Crystal  Symmetry  System  measured  Method  Result
Ge2N2O  Cmc21, #36  +1.6% biaxial strain parallel to (001)  Ge2N2O (phase not stated): refractive index = 1.8 (film, GeO2 layer nitrided by long ammonia anneal)  DFT-PBEsol  lowest q = 0 optical phonon frequency ν_opt (minus sign if imaginary) 137.8 cm-1; relative permittivity εr (electronic contribution, averaged over directions) 4.166; directionally averaged long-wavelength refractive index 2.041
LaCu2BiO2Se2  P4mm, #99  +0.5% biaxial strain parallel to (100)  -  MACE-MPA-0 (machine-learned potential)  lowest q = 0 optical phonon frequency ν_opt (minus sign if imaginary) 21.67 cm-1
MoPt  P4/mmm, #123  -  -  DFT-PBEsol  lowest q = 0 optical phonon frequency ν_opt (minus sign if imaginary) 136.8 cm-1
ScTiPd4Al2  P4/mmm, #123  -  -  DFT-r2SCAN  lowest q = 0 optical phonon frequency ν_opt (minus sign if imaginary) 81.27 cm-1